Simulation summary

1. OsMoV2 (#225): PBEsol+DMFT electronic specific-heat coefficient γ 4.732 mJ/(mol K²)
2. B2 rhodium aluminide (RhAl) (#221): PBEsol+DMFT electronic specific-heat coefficient γ 1.184 mJ/(mol K²)
3. GaIr3V2 (#123): PBEsol+DMFT electronic specific-heat coefficient γ 13.878 mJ/(mol K²)
4. MoTa3N2 (#156), -1.5% isotropic strain within the (0001) plane: PBEsol+DMFT electronic specific-heat coefficient γ 7.290 mJ/(mol K²)
5. Fe3C (P6322), -1.5% biaxial strain in the (0001) plane: PBEsol+DMFT electronic specific-heat coefficient γ 39.304 mJ/(mol K²) [experiment: unstrained Fe3C (Pnma): Sommerfeld coefficient = 6.24 mJ/(mol K²)]
6. TiHf2Ge6 (C222): PBEsol+DMFT electronic specific-heat coefficient γ 8.964 mJ/(mol K²)
7. Al2SnFe3 (#123), lattice fixed to that of Fe3GaAl2: PBEsol+DMFT electronic specific-heat coefficient γ 28.200 mJ/(mol K²)
8. RuMn4Ta (#216): PBEsol+DMFT electronic specific-heat coefficient γ 14.868 mJ/(mol K²)
9. NiTa (#11): PBEsol+DMFT electronic specific-heat coefficient γ 5.692 mJ/(mol K²)
10. Sn2ZrTiSb2 (#99): PBEsol+DMFT electronic specific-heat coefficient γ 7.356 mJ/(mol K²)
11. tricobalt nitride (Co3N) (#182), uniaxial strain ∥ [0001]: +1.5%, transverse dimensions constant: PBEsol+DMFT electronic specific-heat coefficient γ 46.36 mJ/(mol K²)
12. NiPt4Co4 (#139): PBEsol+DMFT electronic specific-heat coefficient γ 147.51 mJ/(mol K²)
13. Co2NiSe4(010) slab (#12), 5.3 Å thick layer: PBEsol+DMFT electronic specific-heat coefficient γ 26.502 mJ/(mol K²)
14. AlZnPdRh(110) slab (#99), 4.3 Å thick layer: PBEsol+DMFT electronic specific-heat coefficient γ 3.008 mJ/(mol K²)
15. NiV3Hf2 (#166): PBEsol+DMFT electronic specific-heat coefficient γ 17.808 mJ/(mol K²)
16. PtNi2Te3Se3 (R3), on the lattice of PtPd2Te3Se3: PBEsol+DMFT electronic specific-heat coefficient γ 9.891 mJ/(mol K²)